DFT results

## monoclinic TiIrSe4 [C2/m]
r2SCAN+rVV10 results
unit cell volume: 254.6 Å³
number of atoms in the cell: 12

## rock-salt ZrO [Fm-3m]
MS2 results
unit cell volume (8 atoms): 94.46 Å³

## CaF2 [Fm-3m]
PET-MAD-S 1.6 (machine-learned potential) results
unit cell volume: 162.0 Å³
number of atoms in the cell: 12
volume per atom: 13.50 Å³

## rhombohedral Ti2Cr2C3N [R-3m]
r2SCAN+rVV10 results
unit cell volume (hexagonal axes): 215.3 Å³
number of formula units Z: 3